compound  space group  system  theory  remark  result
CoGa(BO3)2  R-3  at 300 K  r²SCAN+U  -  phonon thermal conductivity along the a axis 30 W m-1 K-1; κ_lat (b axis) 30 W m-1 K-1; c-axis lattice thermal conductivity 26 W m-1 K-1
Mg3N2  P63/mmc  at 300 K  r²SCAN  -  phonon thermal conductivity along the a axis 10 W m-1 K-1; κ_lat (b axis) 10 W m-1 K-1; c-axis lattice thermal conductivity 15 W m-1 K-1
Zn2SiSe4  I-42m  at 600 K  r²SCAN  -  phonon thermal conductivity along the a axis 3.0 W m-1 K-1; κ_lat (b axis) 3.0 W m-1 K-1; c-axis lattice thermal conductivity 4.5 W m-1 K-1
BaMnPtO₆ (barium manganese platinum oxide)  P312, no. 149  T/K = 600  r²SCAN  -  phonon thermal conductivity along the a axis 3.6 W m-1 K-1; κ_lat (b axis) 3.6 W m-1 K-1; c-axis lattice thermal conductivity 1.5 W m-1 K-1
Hf₂Ge (hafnium germanide)  I4/mcm, no. 140  T/K = 600  r²SCAN  metallic, and in good metals electrons carry most of the heat; by r2SCAN, their part is 31 W/(m K) at 300 K; the lattice part leaves out scattering by electrons, so may be too high  κ_lat 9.7 W m-1 K-1; isotopically pure lattice thermal conductivity 10 W m-1 K-1; lattice thermal conductivity κL for 100 nm grains 6.3 W m-1 K-1; thermal diffusivity of the lattice 4.6 mm²/s; isochoric heat capacity per unit volume 2.13 MJ/(m³ K); specific-heat-weighted anharmonic phonon linewidth in percent of frequency 0.70
Co₂(TeO₃)F₂  Pnma, no. 62  T/K = 300  r²SCAN+U  -  phonon thermal conductivity along the a axis 3.6 W m-1 K-1; κ_lat (b axis) 5.6 W m-1 K-1; c-axis lattice thermal conductivity 3.3 W m-1 K-1
BaGa₂SiS₆  P1, no. 1  T/K = 300  r²SCAN  -  κ_lat 1.1 W m-1 K-1; isotopically pure lattice thermal conductivity 1.1 W m-1 K-1; lattice thermal conductivity κL for 100 nm grains 0.86 W m-1 K-1; thermal diffusivity of the lattice 0.70 mm²/s; isochoric heat capacity per unit volume 1.56 MJ/(m³ K); specific-heat-weighted anharmonic phonon linewidth in percent of frequency 2.2
TbCrTeO6  P-31c  at 300 K  r²SCAN+U  -  phonon thermal conductivity along the a axis 12 W m-1 K-1; κ_lat (b axis) 12 W m-1 K-1; c-axis lattice thermal conductivity 9.7 W m-1 K-1
Ge-III  -  T/K = 600  r²SCAN  -  phonon thermal conductivity along the a axis 9.1 W m-1 K-1; κ_lat (b axis) 9.1 W m-1 K-1; c-axis lattice thermal conductivity 6.5 W m-1 K-1
BiMgCo3O8  R-3m  at 300 K  r²SCAN+U  -  phonon thermal conductivity along the a axis 26 W m-1 K-1; κ_lat (b axis) 26 W m-1 K-1; c-axis lattice thermal conductivity 18 W m-1 K-1
YAlTe₂ (yttrium aluminum telluride)  Pm, no. 6  T/K = 300  r²SCAN+rVV10  -  phonon thermal conductivity along the a axis 4.5 W m-1 K-1; κ_lat (b axis) 4.5 W m-1 K-1; c-axis lattice thermal conductivity 3.1 W m-1 K-1
Ba2LaPaO6  P21/c  at 300 K  r²SCAN  -  phonon thermal conductivity along the a axis 1.9 W m-1 K-1; κ_lat (b axis) 1.9 W m-1 K-1; c-axis lattice thermal conductivity 1.9 W m-1 K-1